Simulation summary

formula & symmetry & theory & result \\
\hline
tin carbide & R3m & DFT-PBEsol & unit cell volume (hexagonal axes) 764.8 Å³; number of formula units Z 24 \\
Hf2 O6 Sn1 Zn1 & R3 & r2SCAN+rVV10 & unit cell volume (hexagonal axes, Z = 3) 469.8 Å³ \\
Co1 F1 P1 Sn1 & P4/mmm & CHGNet 0.3.0 (machine-learned potential) & unit cell volume 68.29 Å³; number of formula units Z 1 \\
Al4 Ga1 Y5 & P4/mmm & DFT-r2SCAN & unit cell volume 232.4 Å³; number of formula units Z 1; volume per atom 23.24 Å³ \\
Pt2 S2 Se4 Sn1 & C2/m & HSE06+D3(BJ) & unit cell volume 365.4 Å³; number of atoms in the cell 18 \\
L21 MnNi₂Si & - & DFT-PBEsol & unit cell volume (16 atoms) 177.5 Å³ \\
Ba1 F7 Na1 Th1 & P2₁/m & DFT-r2SCAN & unit cell volume (20 atoms) 304.4 Å³ \\
scandium thiophosphate & P1̄ & HSE06+D3 & unit cell volume (Z = 2) 269.9 Å³ \\
kesterite Cu2ZnSnSe4 & I-4 & BLYP+D3 & unit cell volume (Z = 2) 376.5 Å³ \\
Zr2SeS & Imma & DFT-r2SCAN & unit cell volume 311.1 Å³; number of atoms in the cell 16 \\
Li2 Mn1 S4 Sn1 & I4̄2m & DFT-PBEsol & unit cell volume 342.0 Å³; number of atoms in the cell 16 \\
magnesium germanium nitride & P3m1 & WC & unit cell volume (4 atoms) 48.09 Å³ \\
Sc4CSb2 & I4/mmm & HSEsol & unit cell volume (Z = 2) 283.6 Å³ \\
gallium(II) sulfide & I4/mmm & TM & unit cell volume (Z = 4) 140.2 Å³ \\
Ti5Sn & Cmmm & DFT-r2SCAN & unit cell volume 215.4 Å³; number of atoms in the cell 12 \\
Au1 Cu1 In2 O2 Se2 & P4̄m2 & TM & unit cell volume 133.0 Å³; number of formula units Z 1 \\
Cu1 K2 Nb1 O1 Te3 & P2₁/c & DFT-r2SCAN & unit cell volume (32 atoms) 1001 Å³ \\
Ag3 Bi1 Se4 & C2/m & r2SCAN+rVV10 & unit cell volume 363.4 Å³; number of formula units Z 2 \\
V4ZnC2As & P-6m2 & DFT-HSE06 & unit cell volume 93.26 Å³; number of formula units Z 1 \\
K1 Mn1 O8 W2 & C2/m & r2SCAN+U & unit cell volume 398.4 Å³; number of atoms in the cell 24 \\
Ti2Mo3As4 & C2/m & DFT-r2SCAN & unit cell volume (18 atoms) 312.8 Å³ \\
Ruddlesden–Popper Ba₃Sn₂O₇ & - & r2SCANh & unit cell volume (24 atoms) 367.9 Å³ \\
Au1 La1 O1 Se1 & P4bm & DFT-r2SCAN & unit cell volume (Z = 4) 322.4 Å³ \\
silver gallium sulfide & P6̄m2 & DFT (LDA) & unit cell volume (8 atoms) 171.4 Å³ \\
Ge8 Si1 Sn1 & Cm & DFT-PBEsol & unit cell volume 470.9 Å³; number of formula units Z 2 \\
TiNi6Al & P4/mmm & DFT-PBEsol & unit cell volume (8 atoms) 88.48 Å³ \\
Mg3Cd3SeTe5 & Cm & MACE-MPA-0+D3(BJ) (machine-learned potential) & unit cell volume (24 atoms) 792.3 Å³ \\
NaNdMnWO6 & P21 & DFT-r2SCAN & unit cell volume 244.4 Å³; number of formula units Z 2 \\
Cu2 Mg3 Pd1 Y3 & P6̄2m & DFT-r2SCAN & unit cell volume (Z = 1) 193.5 Å³; volume per atom 21.50 Å³ \\
LaAuSb2 & P4/nmm & DFT-PBEsol & unit cell volume 202.4 Å³; number of formula units Z 2 \\
C7 Hf5 Zr2 & C2/m & PET-OMAD-S (machine-learned potential) & unit cell volume 346.7 Å³; number of formula units Z 2; volume per atom 12.38 Å³ \\
CsSmCdTe3 & Cmcm & r2SCAN+rVV10 & unit cell volume 904.8 Å³; number of formula units Z 4 \\